r²SCAN+D4 run on aluminum fluoride oxide (AlOF) in P3m1 finished: conventional cell volume = 32.07 Å³, number of formula units Z = 1, volume per atom = 10.69 Å³
r²SCAN run on BaSn3S4 in Pm finished: conventional cell volume = 216.5 Å³, number of formula units Z = 1
r²SCAN run on IrNiCu2Ag3 in Cm finished: conventional cell volume (14 atoms) = 198.7 Å³
r²SCAN run on silicon(IV) oxide (SiO₂) in Cmc2₁ finished: conventional cell volume = 1229 Å³, number of atoms in the cell = 72, volume per atom = 17.07 Å³
r²SCAN run on Hg₄SSeTe₂ in P3m1 finished: conventional cell volume (8 atoms) = 252.6 Å³
PBEsol run on Co2Au2GaSb in P-6m2 finished: conventional cell volume (6 atoms) = 89.53 Å³
CHGNet 0.3.0 (machine-learned potential) run on Bi2TlAlO6 in P4/mmm finished: conventional cell volume (Z = 1) = 134.7 Å³
r²SCAN run on rubidium tantalate (RbTaO₃) in P6₃/mmc finished: conventional cell volume = 296.8 Å³, number of formula units Z = 4
HSE06 run on SnHgK₂S₄ in C2 (remark: doubtful: it relaxed to a cell whose proportions differ from the given one's by over 8%) finished: conventional cell volume = 466.6 Å³, number of formula units Z = 2, volume per atom = 29.16 Å³
r²SCAN run on TlKCl₄ in I4₁/a finished: conventional cell volume (24 atoms) = 734.1 Å³, volume per atom = 30.59 Å³
r²SCAN run on Ti₂ZnPbO₆ in C2/c finished: conventional cell volume = 587.6 Å³, number of formula units Z = 4
r²SCAN run on MnFe₂Si in Fm3̄m finished: conventional cell volume = 172.8 Å³, number of formula units Z = 4
r²SCAN run on Au₅PdMg₄ in C2/m finished: conventional cell volume = 341.0 Å³, number of atoms in the cell = 20, volume per atom = 17.05 Å³
r²SCAN run on Al₂In₂P₃Sb in R3m finished: conventional cell volume (hexagonal axes, 24 atoms) = 605.0 Å³, volume per atom = 25.21 Å³
PBEsol run on Al₃GaB₂N₆ in P3m1 finished: conventional cell volume = 109.4 Å³, number of atoms in the cell = 12, volume per atom = 9.115 Å³
BLYP run on Ga₂Mg in P6/mmm finished: conventional cell volume (3 atoms) = 62.81 Å³
r²SCAN run on LaRh3Ge2 in P63/mmc finished: conventional cell volume (Z = 2) = 212.2 Å³
r²SCAN+U run on W₂Ga₃Ag₃O₁₂ in Ia3̄d finished: conventional cell volume (160 atoms) = 2000 Å³, volume per atom = 12.50 Å³
MACE-MPA-0 (machine-learned potential) run on InAlPBi in Pmm2 (remark: doubtful: it relaxed to a cell whose proportions differ from the given one's by over 8%) finished: conventional cell volume (4 atoms) = 116.2 Å³, volume per atom = 29.04 Å³
r²SCAN run on Ca₃GeO₅ in P4̄3m finished: conventional cell volume = 130.0 Å³, number of formula units Z = 1
PBEsol run on Ba2BiTaO6 in C2/m finished: conventional cell volume (20 atoms) = 310.4 Å³
r²SCAN run on OsTcCr₆ in Pm3̄ finished: conventional cell volume = 100.4 Å³, number of formula units Z = 1, volume per atom = 12.55 Å³
PBE run on Ga₄P₃As in R3m finished: conventional cell volume (hexagonal axes, 24 atoms) = 528.6 Å³
rev-vdW-DF2 run on Ge₂Zn₂SeTe₃ in P3m1 finished: conventional cell volume = 253.3 Å³, number of formula units Z = 1
r²SCAN run on PtLa₃ in Pnma finished: conventional cell volume = 515.4 Å³, number of atoms in the cell = 16
PET-OMAD-S (machine-learned potential) run on HgMgS₂ in R3m finished: conventional cell volume (hexagonal axes) = 286.2 Å³, number of formula units Z = 3
r²SCAN run on MoZr₃₁N₃₂ in Pm3̄m finished: conventional cell volume = 767.4 Å³, number of formula units Z = 1, volume per atom = 11.99 Å³
r²SCAN+rVV10 run on Ru3P4 in Pmn21 finished: conventional cell volume (Z = 2) = 203.0 Å³, volume per atom = 14.50 Å³
r²SCAN run on Na2MgAlF7 in Imma finished: conventional cell volume (44 atoms) = 511.7 Å³
r²SCAN run on Ni6InSb in P4/mmm finished: conventional cell volume = 100.4 Å³, number of atoms in the cell = 8
r²SCAN+U run on CrCoF₆ in P1̄ finished: conventional cell volume (Z = 1) = 92.80 Å³
r²SCAN run on MgBeGe2P4 in I-4 finished: conventional cell volume (16 atoms) = 315.6 Å³, volume per atom = 19.72 Å³